Simulation summary

According to r2SCAN+rVV10, MgSiN$_2$ (magnesium silicon nitride) in P$\bar{6}$m2 has a unit cell volume (Z = 1) of 51.46 Å³.

At the MACE-MPA-0 (machine-learned potential) level, CrFe3 in Pmmn shows a unit cell volume (Z = 2) of 86.73 Å³.

At the r2SCAN+D3(BJ) level, Al$_3$B$_3$N$_4$As$_2$ in P3m1 shows a unit cell volume of 155.5 Å³, a number of atoms in the cell of 12 and a volume per atom of 12.96 Å³.

At the HSE06 level, CaIrPb2 in Cmcm shows a unit cell volume (Z = 4) of 385.7 Å³.

At the r²SCAN level, Mg$_3$V$_5$B$_{12}$ in P$\bar{6}$m2 shows a unit cell volume of 373.2 Å³ and a number of formula units Z of 2.

At the r2SCAN+U+rVV10 level, NaMnRuBr6 in P312 shows a unit cell volume (Z = 1) of 242.6 Å³.

According to r²SCAN, hexagonal nickel(II) telluride has a unit cell volume (4 atoms) of 73.05 Å³ and a volume per atom of 18.26 Å³.

According to r²SCAN, KNaTi$_2$O$_5$ in Cm has a unit cell volume of 266.4 Å³ and a number of atoms in the cell of 18.

At the PBE level, Ca2SnPCl3 in P4/mmm shows a unit cell volume (7 atoms) of 192.1 Å³.

According to r2SCAN+SOC, LaRuIrAs2 in I-4m2 has a unit cell volume (10 atoms) of 194.6 Å³.

According to r²SCAN, K$_2$AgAlSb$_2$ in Ibam has a unit cell volume (Z = 4) of 716.6 Å³ and a volume per atom of 29.86 Å³.

At the PBEsol level, Ti$_2$SiGe in Pmmm shows a unit cell volume of 59.43 Å³ and a number of formula units Z of 1.

At the r²SCAN level, ZrAl2 in Fd-3m shows a unit cell volume (Z = 8) of 422.2 Å³ and a volume per atom of 17.59 Å³.

According to rVV10, monoclinic As2Se3 in P21/c has a unit cell volume (20 atoms) of 533.4 Å³.

At the PBEsol level, PbZn5Se2Te4 in P3m1 shows a unit cell volume of 338.5 Å³ and a number of formula units Z of 1.

According to HSE06, NaSbS$_2$ (sodium antimony disulfide) in C2/m has a unit cell volume of 181.4 Å³ and a number of atoms in the cell of 8.

According to CHGNet 0.3.0 (machine-learned potential), LiAuSn2 in P-3m1 has a unit cell volume of 95.04 Å³ and a number of formula units Z of 1.

At the PBE level, NbPtS2Se2 in Imm2 shows a unit cell volume of 520.4 Å³ and a number of formula units Z of 4.

According to PBE, FeMnCuNi in Pmmm (remark: not the ground state) has a unit cell volume of 47.61 Å³ and a number of formula units Z of 1.

At the vdW-DF2 level, zinc-blende Sn$_{0.5}$Ge$_{0.5}$ shows a unit cell volume of 271.2 Å³ and a number of atoms in the cell of 8.

According to PBE+D3, Sn2GeSi in R3m has a unit cell volume (hexagonal axes) of 346.8 Å³, a number of atoms in the cell of 12 and a volume per atom of 28.90 Å³.

According to r²SCAN, AcAu$_5$In in I$\bar{4}$m2 has a unit cell volume of 297.2 Å³ and a number of atoms in the cell of 14.

According to optPBE-vdW, NbSn$_3$S$_8$ in P$\bar{3}$m1 has a unit cell volume (Z = 1) of 285.0 Å³.

According to PET-OMAD-S+D3(BJ) (machine-learned potential), ordered AlP$_{0.5}$Sb$_{0.5}$ in R3m has a unit cell volume (hexagonal axes, 12 atoms) of 285.0 Å³.